r2SCAN meta-GGA gives PbPaF7 (P2_1/m) a ΔE_f of -3.57 eV/atom. r2SCAN+U predicts that MgMnTeO6 (P-31c) (at 300 K) has a lattice contribution to the thermal conductivity of 14 W m-1 K-1, a lattice thermal conductivity κ_l in the absence of isotopic disorder of 14 W m-1 K-1, a phonon thermal conductivity for a grain size of 100 nm of 8.1 W m-1 K-1, a lattice thermal diffusivity α_L of 5.0 mm²/s, an isochoric volumetric heat capacity of 2.70 MJ/(m³ K) and a heat-capacity-weighted phonon–phonon linewidth in per cent of frequency of 0.97. r2SCAN+U predicts that Ba3MnHf2O9 (P-3m1) (at 300 K) has a phonon frequency below which 50% of the heat is carried for a grain size of 100 nm of 88 1/cm and a phonon frequency below which 90% of the heat is carried for a grain size of 100 nm of 314 1/cm. r2SCAN+D3(BJ) gives Sn7GeAs8Se8 (P2) (pressurized to 4 GPa) a unit-cell edge length a of 5.303 Å, a b lattice parameter of 10.95 Å, a lattice constant c of 10.55 Å, a ρ of 5.785 g cm⁻³, a mean distance to the closest neighbouring atom of 2.471 Å and a min. As–1NN distance of 2.433 Å. r2SCAN meta-GGA predicts that Sc3RhGa3Ge2 (P-62m) has a real part of the dielectric function at 633 nm of 11 and an imaginary permittivity ε″ at 633 nm of 21. r2SCAN+rVV10 gives Cs2LiPS4 (P-1) a ΔE_f of -1.21 eV/atom. r2SCAN+rVV10 with HSE06 band edges gives a Ga vacancy in beta-GaS (P6_3/mmc) a transition level (3-/-) above E_v of 2.15 eV and a transition level (3-/-) below E_c of 0.25 eV. r2SCAN+rVV10 gives Cs3RbTl2H6 (P-3m1) an energy above the ground-state hull of 0.0 meV atom⁻¹, a cohesive energy E_c of 2.04 eV/atom, a ρ of 4.90 g cm⁻³ and a formation energy per atom including spin-orbit coupling of -0.219 eV/atom. r2SCAN meta-GGA predicts that PrNiB4 (I4/mmm) has a Pr 5d orbital occupancy per atom of 2.0, a barycentre of the filled part of the Pr 5d band referenced to the Fermi energy of -3.83 eV, a Ni 3d orbital occupancy per atom of 8.7, a barycentre of the filled part of the Ni 3d band referenced to the Fermi energy of -2.57 eV, a B 2p orbital occupancy per atom of 2.5 and a barycentre of the filled part of the B 2p band referenced to the Fermi energy of -4.57 eV. r2SCAN meta-GGA gives BaPd2As2 (I4/mmm) a DOS at E_F of 0.40 per eV per atom. r2SCAN meta-GGA gives Ca2BiSbO6 (R3) a mean Bader charge on calcium atoms of 1.60 e, a mean Bader charge on bismuth atoms of 1.94 e, a mean Bader charge on antimony atoms of 3.00 e and a mean Bader charge on oxygen atoms of -1.36 e. r2SCAN meta-GGA gives MgFeRhPt (F-43m) a real part of the dielectric function at 633 nm of -0.08 and an imaginary permittivity ε″ at 633 nm of 23.